Compound	Symmetry	Method	Result
L12 scandium trialuminide	-	HSE06+D3	volume of the unit cell (Z = 1) 65.00 Å³; volume per atom 16.25 Å³
rhombohedral NaBaCaAgBr6	R3	DFT (LDA)	volume of the unit cell (hexagonal axes) 893.1 Å³; number of atoms in the cell 30